According to GGA-PBEsol, a neutral Ti-on-Si antisite in CaTiSiO5 (space group C2/c) (32-atom cell) has a mean outward shift of the defect site's first shell of neighbours of 0.153 Å and a largest shift of a host atom of 0.186 Å. At the SevenNet-0 (machine-learned potential) level, rhombohedral C2HfNb (space group #166) shows a formation energy of -0.80 eV/atom. According to r²SCAN, FeNiAl2 (space group Fm-3m) has a bulk modulus of 149 GPa. According to r2SCAN, from the optical spectrum, hexagonal B4MoNb (space group #191) has a plasma energy of the free electrons of 7.06 eV. According to GGA-PBEsol, CaMg2P2 (space group P-3m1) has an elastic constant C13 of 30.51 GPa, an elastic constant C33 of 99.12 GPa, an elastic constant C44 of 48.78 GPa, a Poisson's ratio (Hill average) of 0.209, a longitudinal speed of sound in a polycrystal of 7.072 km/s and a transverse speed of sound in a polycrystal of 4.289 km/s. According to HSE06 with spin-orbit coupling, monoclinic InS2Tl (space group #8) has an excess of the least direct gap over the band gap by HSE06 with spin-orbit coupling of 0.24 eV and a narrowing of HSE06's band gap by spin-orbit coupling of 0.09 eV. At the r²SCAN level, LiBO2 (space group Aem2) shows an electronic permittivity by r2SCAN of 2.55. At the r²SCAN level, cubic AlReTa2 (space group #225) shows a density of 14.64 g/cm³, an energy above competing phases of 262 meV/atom, a cohesive energy of 6.92 eV/atom and a states at Fermi level of 0.70 per eV per atom. At the the Bethe-Salpeter equation (on r2SCAN's bands) level, orthorhombic K2P2Si (space group #72) shows a binding energy of the lowest singlet exciton by the Bethe-Salpeter equation of 0.640 eV, a separation of the lowest singlet from the first that isn't dark of 0.000 meV and a height of the lowest singlet exciton above the lowest triplet of 155.1 meV. According to r2SCAN+rVV10, the (101) surface of UTiO5 (space group Pbcm) has a surface semilocal ionisation energy of 6.88 eV and a surface semilocal electron affinity of 5.29 eV. According to PBE (five facets), TiRu (B2) at Ru richness 0 has a share of the leading facets of 68.3 %, a mean work function of 3.42 eV and a mean surface stress of 2.21 N/m. According to HSE06, trigonal KLiO6Sb2 (space group #162) has a volume of 15.2 Å³/atom.